Computed values

Compound & Space group & Case & Functional & Remark & Result \\
\hline
S1 Sb1 Sc1 Se1 Te1 & Cm & - & HSE06+D3(BJ) & - & hole effective mass m_h* harmonically averaged over directions 0.334 m0; alloy formation enthalpy from the Cm parent compounds SbScSe₂Te and SbScS₂Te 13.38 meV per atom \\
Ti2 W1 & I4/mmm & -1.5% (001) biaxial strain & DFT-PBEsol & - & lowest optical phonon frequency at Γ (imaginary shown as negative) 179.6 cm^-1 \\
TlAlTe2 & I4/mcm & - & DFT-r2SCAN & - & electronic dielectric constant 9.74 \\
C2 Mn1 N2 S2(11-1) surface & C2/m & - & r²SCAN+rVV10 & - & γ_surf 0.25 J/m2 \\
β-Ga₂O₃ & - & vacancy–hydrogen complex (V_O–Hᵢ) & DFT-HSE06 & the atom fills the vacancy; shallow levels aren't counted & q_min (most negative stable charge) 1 e \\
Be3 Cu4 Sc2 & Fmmm & - & DFT-r2SCAN & - & modulus of the copper nuclear quadrupole coupling e²Qq/h 8.28 MHz; highest NQR transition frequency for Cu 4.53 MHz \\
C₁₂H₉BNF₅ & P1 & - & r²SCAN+rVV10 & - & mass density 1.56 g/cc; signed distance to the hull of all other phases (positive above) 505 meV per atom; E_coh per atom 4.95 eV per atom \\
T′-La2PdO4 & I4/mmm & - & DFT-r2SCAN & - & avg. Bader charge (La) 2.11 e; avg. Bader charge (Pd) 0.82 e; avg. Bader charge (O) -1.26 e \\
Ir3 Mg1 Si4 Y2 & P-4m2 & - & DFT-r2SCAN & - & average volume per atom 17.2 Å^3/atom \\
Ba2 Ca1 Ge4 Zn3 & P-4m2 & - & DFT-r2SCAN & - & absorption cross section per unit volume of a small sphere in water from 400 to 700 nm 14 μm²/μm³; absorption cross section per unit volume of a small sphere in water from 700 to 1350 nm 6.9 μm²/μm³ \\
Bi1 Cl1 & C2/m & - & DFT-HSE06 & - & calculated bandgap energy 1.01 eV \\
O4 Pt1 Sn1 & I4₁md & - & DFT-r2SCAN & - & second-order elastic constant C11 455 GPa; second-order elastic constant C12 28.6 GPa; second-order elastic constant C13 159 GPa; second-order elastic constant C33 474 GPa; second-order elastic constant C44 102 GPa; second-order elastic constant C66 18.8 GPa \\
Cs2 Nb1 Te3 & Cmcm & - & r²SCAN+rVV10 & - & avg. Bader charge (Cs) 0.78 e; avg. Bader charge (Nb) 1.28 e; avg. Bader charge (Te) -0.95 e \\
Cu2 Nb1 Sn4 Zr1 & P4mm & - & DFT-r2SCAN & - & avg. Bader charge (Zr) 1.35 e; avg. Bader charge (Nb) 0.82 e; avg. Bader charge (Cu) -0.29 e; avg. Bader charge (Sn) -0.40 e \\
Ag1 F6 Mg1 & P-31c & - & DFT-r2SCAN & - & G 27.1 GPa; Young's modulus 67.9 GPa; Poisson's ratio 0.25; mass density 4.20 g/cc; bulk modulus of elasticity 44.3 GPa; universal elastic anisotropy index 0.73 \\
Ba4Ge2SeS7 & P1 & - & PET-OMat-S (machine-learned potential) & - & lowest optical phonon frequency at Γ (imaginary shown as negative) 19.24 cm^-1 \\